We ran r²SCAN on orthorhombic TaBi$_2$ (space group Pnma) and found that its unit-cell volume is 297.6 Å³ and its number of formula units Z is 4. When hexagonal LaRh$_5$ (space group P6/mmm) is calculated with r²SCAN, the unit-cell volume is 103.6 Å³ and the number of atoms in the cell is 6.